Computed values

According to r2SCAN+rVV10, a neutral Se vacancy in Sb16Se21S3 in P-1 (site 2i at 0.14 0.45 0.71, Se-rich) has an unrelaxed defect formation energy of 2.20 eV and a change in net magnetic moment of 0.0 μ_B.

According to r²SCAN, the neutral Vac_Ta defect in YTa₃N₆ in P2₁/m, no. 11 (2e site (0.48, 0.25, 0.33), under Ta-rich conditions) has an unrelaxed defect formation energy of 13.11 eV.